VNb2Si2 in P4/mbm
functional: r²SCAN
bulk modulus: 194 GPa

AgCaCl3 in P-31m
functional: GGA-PBEsol
bulk modulus: 20 GPa